Computed values

RbHgSbSe3(001) surface (P21/c), 12.6 Å thick
functional: HSE06
E_vac − E_VBM: 4.68 eV

Zr0.67W0.28Si0.05 metallic glass
functional: r2SCAN
remark: a learned potential made the glass; this method failed its lab check
total thermal conductivity at 600 K: 10.4 W/(m K)

BaIn2O4 (P21/m)
functional: HSE06
electronic contribution to the dielectric constant: 3.73
optical index n: 1.93
refractive index anisotropy (Δn): 0.045
normal-incidence reflectivity from ε_∞: 0.101
optical polarizability: 12.5 Å³ per formula unit

SrMg8Al4 (I4/mmm)
functional: r2SCAN
real dielectric function ε_1(633 nm): -25
ε_2 at 633 nm: 22

WFeSn (F-43m)
functional: r2SCAN
enthalpy of formation: 0.33 eV atom⁻¹

Sr2Co2As2N (C2/m)
functional: r2SCAN
elastic stiffness C44: 44.2 GPa
elastic stiffness C55: 39.3 GPa
elastic stiffness C66: 37.2 GPa
elastic stiffness C15: -1.9 GPa
elastic stiffness C25: 14.9 GPa
elastic stiffness C35: -12.6 GPa

Mg5Te4Se (P3m1)
functional: r2SCAN+rVV10
volume: 31.9 A^3/atom

CuBO2 (I-42d), N incorporated on the O sublattice
functional: r2SCAN with HSE06 band edges
E_rel (h⁺ capture at q = -1): 0.36 eV

Zr4GaSnN2 (P-6m2), neutral Zr interstitial, 32-atom cell, μ_i = μ_i(pure element)
functional: optB88-vdW
remark: doubtful: it includes the strain energy of another functional's geometry
formation energy: 2.21 eV

Ag2VF6 (P42/mnm), (101) surface, ending in Ag over F, from the bulk band edges
functional: r2SCAN+U
E_vac − E_VBM: 6.89 eV

Ca3Pt4Si2 (C2/m)
functional: r2SCAN
Bader partial charge averaged over Ca sites: 1.42 e
Bader partial charge averaged over Pt sites: -1.56 e
Bader partial charge averaged over Si sites: 0.99 e

lithium zinc germanate (Pmn21)
functional: r2SCANh
calculated direct band gap: 4.79 eV
calculated E_g^SOC: 4.79 eV
volumetric mass density: 4.22 g/cm³
signed distance to the hull of all other phases (positive above): -35 meV atom⁻¹

CuAl3 (Cmcm)
functional: r2SCAN
volume: 15.8 A^3/atom

Y2Si2S7 (C2/m)
functional: MGGAC
effective mass of electrons: 0.48 m_e

Y6Co2Ir (C2/m)
functional: r2SCAN
n(Y 4d) per atom summed over filled states: 2.1
occupied Y 4d band center relative to the Fermi level: -1.57 eV
n(Co 3d) per atom summed over filled states: 7.9
occupied Co 3d band center relative to the Fermi level: -1.77 eV
n(Ir 5d) per atom summed over filled states: 8.1
occupied Ir 5d band center relative to the Fermi level: -2.43 eV

CdIn2Se4 (I-42m)
functional: r2SCAN+rVV10
EFG tensor eigenvalue V_zz for Cd: 0.66 ×10²¹ V/m²
EFG asymmetry parameter η at the Cd site: 0.00
EFG tensor eigenvalue V_zz for In: -0.49 ×10²¹ V/m²
EFG asymmetry parameter η at the In site: 0.00
unsigned quadrupole coupling constant (QCC) of In: 9.12 MHz
highest NQR transition frequency for In: 1.52 MHz